Computed values

According to PET-OMat-S (machine-learned potential), FePbTeO6 (No. 163) (remark: doubtful: it relaxed to a cell whose proportions differ from the given one's by over 8%) has a volume of the unit cell (18 atoms) of 243.9 Å³.
According to r2SCAN, BaCoAm2S5 (barium cobalt americium sulfide) (No. 140) has a cell volume V of 811.1 Å³ and a number of atoms in the cell of 36.
According to PBEsol, HfNbO4 (I41md) has a unit cell volume (Z = 4) of 291.4 Å³.
At the r2SCAN level, Ni (Fd-3m) (remark: doubtful) shows a unit cell volume of 267.9 Å³, a number of atoms in the cell of 24 and a volume per atom of 11.16 Å³.
According to PBEsol, Cs2CuBrCl6 (No. 139) has a unit cell volume (Z = 2) of 582.1 Å³ and a volume per atom of 29.10 Å³.
According to r2SCAN+rVV10, C3H7FeN2O2S (No. 2) has a unit cell volume of 336.0 Å³, a number of formula units Z of 2 and a volume per atom of 10.50 Å³.
According to BLYP+D3(BJ), zinc-blende ZnSe (F-43m) has a unit cell volume (8 atoms) of 184.8 Å³.
At the r2SCAN level, ThTi2N4 (thorium titanium nitride) (No. 11) shows a unit-cell volume (Z = 2) of 183.4 Å³.
At the PBEsol level, NiPdAg2O4 (P2/m) shows a unit-cell volume of 98.98 Å³ and a number of formula units Z of 1.
At the PBEsol level, Ba2ZnAsBi (Cmc21) shows a volume of the unit cell of 662.8 Å³ and a number of atoms in the cell of 20.
According to PET-OMat-S (machine-learned potential), WTiO4 (tungsten titanium oxide) (No. 14) has a volume of the conventional unit cell of 138.9 Å³, a number of formula units Z of 2 and a volume per atom of 11.58 Å³.
At the r2SCAN+rVV10 level, θ-CuGa2 shows a unit cell volume of 44.94 Å³, a number of formula units Z of 1 and a volume per atom of 14.98 Å³.
At the SCAN level, ScV2N2Cl (No. 187) shows a volume of the unit cell (6 atoms) of 73.54 Å³.
At the HSE06 level, CaAgAsS4 (No. 82) shows a cell volume V (14 atoms) of 397.2 Å³.
At the HSE06 level, ZrSnS3 (zirconium tin sulfide) (No. 62) shows a unit cell volume of 507.2 Å³, a number of atoms in the cell of 20 and a volume per atom of 25.36 Å³.
According to PET-OMat-S (machine-learned potential), intermetallic MgYAl4 (No. 164) has a unit cell volume (12 atoms) of 234.0 Å³.
At the r2SCAN level, Ni40IrTe32 (nickel iridium telluride) (No. 6) shows a unit-cell volume (Z = 1) of 1394 Å³ and a volume per atom of 19.09 Å³.
According to PET-OMat-S (machine-learned potential), CdRhF6 (cadmium rhodium fluoride) (No. 148) has a conventional cell volume (hexagonal axes, Z = 3) of 354.5 Å³ and a volume per atom of 14.77 Å³.
According to r2SCAN, FeNiRhCu (F-43m) has a unit-cell volume (Z = 4) of 194.2 Å³ and a volume per atom of 12.14 Å³.
At the PBEsol level, ordered SnS0.5Se0.5 (No. 166) shows a unit-cell volume (hexagonal axes) of 298.4 Å³ and a number of atoms in the cell of 12.
According to r2SCAN, BaLu2F8 (C2/m) has a unit cell volume (22 atoms) of 296.8 Å³.
At the r2SCAN level, intermetallic Zr6RhSn2 (No. 189) shows a cell volume of 197.4 Å³ and a number of formula units Z of 1.
At the r2SCAN+SOC level, intermetallic Mg4AgAl3 (No. 123) shows a unit cell volume (Z = 1) of 149.6 Å³ and a volume per atom of 18.70 Å³.
According to r2SCAN, intermetallic KInSn2 (No. 19) has a cell volume V (16 atoms) of 513.3 Å³ and a volume per atom of 32.08 Å³.
At the r2SCAN level, Ba2Zn2AsSbF2 (No. 99) shows a unit cell volume (Z = 1) of 182.5 Å³.
According to r2SCAN, In3Al2P2As3 (No. 160) has a volume of the conventional unit cell (hexagonal axes) of 753.1 Å³ and a number of formula units Z of 3.
According to r2SCAN+rVV10, MgGe4Te5 (No. 79) has a conventional cell volume (Z = 2) of 531.6 Å³ and a volume per atom of 26.58 Å³.
At the r2SCAN+rVV10 level, NaAlS2 (sodium aluminum sulfide) (No. 61) shows a cell volume V (Z = 16) of 1391 Å³.
At the r2SCAN+rVV10 level, Ta2Si3Te (No. 63) shows a volume of the unit cell (Z = 4) of 428.6 Å³.
At the PBEsol level, LuInAl2As4 (lutetium indium aluminum arsenide) (No. 123) shows a unit cell volume (8 atoms) of 164.6 Å³ and a volume per atom of 20.58 Å³.
At the PBEsol level, HfSnS4 (hafnium tin sulfide) (No. 65) shows a cell volume V (12 atoms) of 276.7 Å³.
According to PET-OMAD-S (machine-learned potential), PdCo2Si6 (palladium cobalt silicide) (No. 164) has a unit-cell volume of 121.1 Å³ and a number of formula units Z of 1.